Calculated properties

crystal, space group, theory, result
tetragonal Zn2SrNaF8, I-4, HSE06 hybrid DFT, sizes of the largest moments within atomic spheres (Zn) 0.15 μB; sizes of the largest moments within atomic spheres (F) 0.12 μB
monoclinic Cu3GeBr2F6, C2/m, HSE06 hybrid DFT, sizes of the largest moments within atomic spheres (Cu) 0.65 μB